Computed values

Compound  Symmetry  Method  Result
MgPdNiIn  F-43m, cubic  BLYP  unit cell volume (Z = 4) 269.9 Å³
CdPbBiSb  I212121  r2SCAN  unit cell volume (Z = 4) 609.7 Å³
Na2AgAuS2  P-6m2, hexagonal  WC  unit cell volume 123.0 Å³; number of atoms in the cell 6
Y4B3C4  P-1, triclinic  r²SCAN+rVV10  unit cell volume 151.7 Å³; number of formula units Z 1; volume per atom 13.79 Å³
Fe2Al3  I4/mmm, tetragonal  r2SCAN  unit cell volume (Z = 2) 120.9 Å³; volume per atom 12.09 Å³
C14H10O5  P-1, triclinic  r²SCAN+rVV10  unit cell volume 509.8 Å³; number of formula units Z 2
B33 ZrNi  -  PBE  unit cell volume 134.0 Å³; number of formula units Z 4
Mn6C2O  P42/mnm, tetragonal  r2SCAN  unit cell volume (Z = 2) 198.4 Å³
AgBSe2  I-42d, tetragonal  r²SCAN+SOC  unit cell volume (16 atoms) 305.7 Å³
B2AlP2Sb  P3m1, trigonal  LDA  unit cell volume 97.56 Å³; number of atoms in the cell 6
Pt5InPb  P4/mmm, tetragonal  PBEsol  unit cell volume (Z = 1) 124.6 Å³; volume per atom 17.80 Å³
Zr3Ta6PbSnC7  P3m1, trigonal  r2SCAN  unit cell volume (18 atoms) 254.5 Å³; volume per atom 14.14 Å³
Sc3AlN4  P4/mmm  PBEsol  unit cell volume 84.40 Å³; number of atoms in the cell 8
CeTcFeB6  Imm2, orthorhombic  r2SCAN  unit cell volume (18 atoms) 170.5 Å³
MgPd5Al4  P4/mmm, tetragonal  r2SCAN  unit cell volume (10 atoms) 145.6 Å³
SnTaTe4  P-6m2, hexagonal  rev-vdW-DF2  unit cell volume (Z = 1) 175.3 Å³
Fe5Co  P2/m, monoclinic  SevenNet-0 (machine-learned potential)  unit cell volume (Z = 1) 67.92 Å³
CuAlSeS  Pm, monoclinic  optB88-vdW  unit cell volume 198.6 Å³; number of formula units Z 2; volume per atom 24.83 Å³
CsCl-type YSb  Pm-3m, cubic  PET-OMat-S (machine-learned potential)  unit cell volume 55.01 Å³; number of formula units Z 1
RbKGe2Cl6  P21/c, monoclinic  r²SCAN+rVV10  unit cell volume 1141 Å³; number of formula units Z 4
Ti3MoSi2  Fmm2, orthorhombic  HSE06  unit cell volume 357.2 Å³; number of formula units Z 4
In2Ga3P4As  Imm2  PET-OMat-S+D3(BJ) (machine-learned potential)  unit cell volume (20 atoms) 454.0 Å³
Rb4KReO6  C2/m  r2SCAN  unit cell volume (Z = 2) 442.3 Å³
NbMnB  P-62m, hexagonal  PET-OMat-S (machine-learned potential)  unit cell volume 101.2 Å³; number of atoms in the cell 9
BiAuF6  Fm-3m, cubic  LDA  unit cell volume 625.9 Å³; number of formula units Z 4
h-YInO3  -  r2SCAN  unit cell volume 420.3 Å³; number of atoms in the cell 30
In2Al2N3As  Pm  HSE06  unit cell volume (Z = 1) 121.8 Å³; volume per atom 15.23 Å³
Ga2SbSe  P4/mmm  SCAN  unit cell volume 87.34 Å³; number of atoms in the cell 4
ScZrPt  Fmmm, orthorhombic  r2SCAN  unit cell volume (Z = 8) 493.0 Å³; volume per atom 20.54 Å³
TaWV2P4  Fmm2  HSE06  unit cell volume 445.3 Å³; number of atoms in the cell 32
BaIr2PdGa4  R-3m, rhombohedral  r2SCAN  unit cell volume (hexagonal axes, Z = 3) 455.8 Å³
NpOs2  Fd-3m  r2SCAN  unit cell volume (24 atoms) 428.8 Å³; volume per atom 17.87 Å³